Calculated properties

Within r2SCAN, Nb4AlC3 (space group P63/mmc) is found to have a magnetic moment of 0.00 μB per formula unit. Within r2SCAN, monoclinic TiVO4 (space group No. 8) is found to have a magnetic moment of 1.00 μB per formula unit. trigonal GaCr3Se6 (space group No. 157) was studied in PBE, where its magnetic moment equals 9.0 μB per formula unit. Within r2SCAN+rVV10, tetragonal RbIn5Te8 (space group No. 119) is found to have a magnetic moment of 0.00 μB per formula unit. Within r2SCAN-L, CrGa2S4 (space group P-3m1) (remark: another spin order may be lower) is found to have a magnetic moment of 3.76 μB per formula unit. Within r2SCAN+D4, monoclinic Ga(NH3)2Cl3 (space group No. 12) is found to have a magnetic moment of 0.00 μB per formula unit. Within r2SCAN+SOC, hexagonal Nd2Ni2GeSi (space group No. 187) (remark: another spin order may be lower) is found to have a magnetic moment of 7.18 μB per formula unit. Na3Ga3Te2O12 garnet was studied in r2SCAN, where its magnetic moment equals 0.00 μB per formula unit. Within r2SCAN+rVV10, tetragonal thorium oxide sulfide (space group No. 129) is found to have a magnetic moment of 0.00 μB per formula unit. trigonal BaOsFeO6 (space group No. 149) was studied in r2SCAN (remark: doubtful: the run may have ended in a false, metastable or unconverged electronic or spin state; other calculations of this phase find no net moment), where its magnetic moment equals 2.00 μB per formula unit. rhombohedral aluminium monosulfide (space group No. 160) was studied in r2SCAN+rVV10, where its magnetic moment equals 0.00 μB per formula unit. Within r2SCAN+rVV10, BaSr2MnSe4 (space group Cmcm) is found to have a magnetic moment of 0.00 μB per formula unit. orthorhombic MgBeTe2 (space group No. 26) was studied in r2SCAN+rVV10, where its magnetic moment equals 0.00 μB per formula unit. Within PBEsol, trigonal Ru4IrCo (space group No. 156) (remark: another spin order may be lower) is found to have a magnetic moment of 1.23 μB per formula unit. Within r2SCAN, rhombohedral Sr3NiIrO6 (space group No. 167) (remark: the magnetic order is undecided) is found to have a magnetic moment of 0.00 μB per formula unit. Within r2SCAN+rVV10, orthorhombic Y3Ru2Ge3 (space group No. 63) is found to have a magnetic moment of 0.00 μB per formula unit.